compound	symmetry	theory	result
La2Pd4AgGa3 intermetallic	P-4m2	PBEsol	conventional cell volume 192.1 Å³; number of formula units Z 1
Mg4AlSn intermetallic	P4/mmm	rMS-RPBEl	conventional cell volume (Z = 1) 154.8 Å³
Ag2ZnAlTe4	Aem2	PBEsol	conventional cell volume (32 atoms) 940.1 Å³; volume per atom 29.38 Å³
aluminum vanadium nitride (AlV14N15)	R3m	r²SCAN	conventional cell volume (hexagonal axes) 762.3 Å³; number of atoms in the cell 90; volume per atom 8.470 Å³
Bi(TeO3)F	Pca2_1	r²SCAN	conventional cell volume 364.8 Å³; number of formula units Z 4
GeSbSe3	R3m	rVV10	conventional cell volume (hexagonal axes) 390.3 Å³; number of atoms in the cell 15
niobium monophosphide	I4_1md	r²SCAN	conventional cell volume 127.7 Å³; number of atoms in the cell 8
barium europium antimonide (Ba2EuSb2)	P-3m1	r²SCAN	conventional cell volume 211.2 Å³; number of formula units Z 1